When ordered ZnTe$_{0.5}$Se$_{0.5}$ (space group P3m1, #156) is calculated with r2SCAN and r2SCAN+rVV10 (remark: signs depend on the cell's orientation), the electro-optic coefficient r$_{33}$ is 3.41 pm/V, the electro-optic coefficient r$_{13}$ is -1.19 pm/V, the electro-optic coefficient r$_{51}$ is -1.07 pm/V and the electro-optic coefficient r$_{22}$ is 0.80 pm/V.

We ran r2SCAN and r2SCAN+rVV10 on Mg2SiSe4 (space group I-42m) (remark: signs depend on the cell's orientation) and found that its electro-optic coefficient r$_{41}$ is -1.57 pm/V and its electro-optic coefficient r$_{63}$ is -1.27 pm/V.

When wurtzite LiCl is calculated with r2SCAN (remark: signs depend on the cell's orientation), the electro-optic coefficient r$_{33}$ is 1.67 pm/V, the electro-optic coefficient r$_{13}$ is -0.58 pm/V and the electro-optic coefficient r$_{51}$ is -0.50 pm/V.

When AlN (space group R3m) is calculated with r2SCAN (remark: signs depend on the cell's orientation), the electro-optic coefficient r$_{33}$ is -1.60 pm/V.

We ran r2SCAN and r2SCAN+rVV10 on LiC3O3N3H3Cl (space group R3m) (remark: signs depend on the cell's orientation) and found that its electro-optic coefficient r$_{33}$ is 0.48 pm/V, its electro-optic coefficient r$_{51}$ is -0.45 pm/V, its electro-optic coefficient r$_{22}$ is 0.24 pm/V and its electro-optic coefficient r$_{13}$ is 0.10 pm/V.

We ran r2SCAN on PN$_{2}$H (space group P2$_{1}$2$_{1}$2$_{1}$, #19) (remark: signs depend on the cell's orientation) and found that its electro-optic coefficient r$_{41}$ is 2.71 pm/V, its electro-optic coefficient r$_{63}$ is 1.74 pm/V and its electro-optic coefficient r$_{52}$ is 1.62 pm/V.